When F on Se's site in Sr2TbAlSe5 (space group Cmc21) (site 4a at 0 0.5 0.91) is calculated with r²SCAN+rVV10 with HSE06 band edges (remark: 4f levels left out), the (+1/0) defect level above the top of the valence band is 2.42 eV and the (+1/0) defect level below the bottom of the conduction band is 0.04 eV. When In-site Ce in indium aluminum arsenide (InAlAs2) (space group R3m) is calculated with r²SCAN+rVV10 with HSE06 band edges, the (+1/0) defect level above the top of the valence band is 0.07 eV and the (+1/0) defect level below the bottom of the conduction band is 1.32 eV. When Se-site F in bismuth cobalt selenide (BiCoSe) (space group P213) is calculated with r²SCAN with HSE06 band edges, the (+1/0) defect level above the top of the valence band is 0.79 eV and the (+1/0) defect level below the bottom of the conduction band is 0.04 eV. When O-site N in Sr3Ga3SbSi2O14 (space group P321) (6g site at (0.09, 0.22, 0.77)) is calculated with r²SCAN with HSE06 band edges, the (0/−1) defect level above the top of the valence band is 2.71 eV and the (0/−1) defect level below the bottom of the conduction band is 2.81 eV. We ran r²SCAN with HSE06 band edges on a Ta antisite on the Li site in lithium metatantalate (LiTaO3) (space group Pnma) (remark: further charges may be stable) and found that its (+4/+3) defect level above the top of the valence band is 3.13 eV, its (+4/+3) defect level below the bottom of the conduction band is 1.11 eV, its (+3/+2) defect level above the top of the valence band is 3.64 eV and its (+3/+2) defect level below the bottom of the conduction band is 0.60 eV. When Mg-site Li in magnesium copper arsenide (MgCuAs) (space group P4/nmm) is calculated with DFT-HSE06, the (0/−1) defect level above the top of the valence band is 0.00 eV and the (0/−1) defect level below the bottom of the conduction band is 0.23 eV. When an I vacancy in Rb2K2OI2 (space group I4/mmm) is calculated with r²SCAN+rVV10 with HSE06 band edges, the (+1/0) defect level above the top of the valence band is 1.09 eV, the (+1/0) defect level below the bottom of the conduction band is 1.35 eV, the (0/−1) defect level above the top of the valence band is 2.35 eV and the (0/−1) defect level below the bottom of the conduction band is 0.09 eV. We ran DD-RSH-CAM on a P vacancy in HgGa4P4Se (space group R3m) (Wyckoff position 3a (0, 0, 0.05)) (remark: further charges may be stable) and found that its (+1/0) defect level above the top of the valence band is 0.78 eV, its (+1/0) defect level below the bottom of the conduction band is 0.97 eV, its (0/−1) defect level above the top of the valence band is 1.07 eV, its (0/−1) defect level below the bottom of the conduction band is 0.68 eV, its (−1/−3) defect level above the top of the valence band is 1.72 eV and its (−1/−3) defect level below the bottom of the conduction band is 0.03 eV. We ran r²SCAN+rVV10 with HSE06 band edges on Al on Be's site in Cd3BeTe4 (space group P-43m) and found that its (+1/0) defect level above the top of the valence band is 2.08 eV and its (+1/0) defect level below the bottom of the conduction band is 0.02 eV. When a S vacancy in ZnInPS (space group R3m) is calculated with DFT-HSE06 (remark: further charges may be stable), the (+2/0) defect level above the top of the valence band is 0.71 eV and the (+2/0) defect level below the bottom of the conduction band is 0.99 eV. We ran DFT-HSE06 on Sn on Ga's site in GaF3 (space group R-3c) and found that its (+1/0) defect level above the top of the valence band is 6.48 eV, its (+1/0) defect level below the bottom of the conduction band is 1.27 eV, its (0/−1) defect level above the top of the valence band is 6.55 eV and its (0/−1) defect level below the bottom of the conduction band is 1.20 eV. We ran DFT-HSE06 on Si on Ga's site in In3GaO6 (space group Ia-3) (remark: further charges may be stable) and found that its (+1/0) defect level above the top of the valence band is 2.72 eV and its (+1/0) defect level below the bottom of the conduction band is 0.02 eV.